First-principles data

| Compound | Space group | Case | Functional | Result |
|---|---|---|---|---|
| ordered Ba0.75Sr0.25Si2O2N2 | No. 1 | holes | r2SCAN+SOC | (S²σ/τ)_max at T = 300 K 3.7 ×10¹⁰ W/(m K² s); (S²σ/τ)_max at T = 600 K 8.7 ×10¹⁰ W/(m K² s); (S²σ/τ)_max at T = 900 K 13 ×10¹⁰ W/(m K² s) |
| CuCo4Hf | No. 216 | - | r2SCAN | absorptive part of the interband relative permittivity at 0.5 eV 57; absorptive part of the interband relative permittivity at 0.75 eV 66; absorptive part of the interband relative permittivity at 1 eV 71; absorptive part of the interband relative permittivity at 1.25 eV 32; absorptive part of the interband relative permittivity at 1.5 eV 38; absorptive part of the interband relative permittivity at 2 eV 19 |
| SnVNb | No. 107 | - | r2SCAN | saturation magnetic polarisation J_s 0.055 T; P(E_F) -16 % |
| Tl2NaAsF6 | No. 225 | - | r2SCAN | average QTAIM charge of Na 0.90 e; average QTAIM charge of Tl 0.88 e; average QTAIM charge of As 2.02 e; average QTAIM charge of F -0.78 e |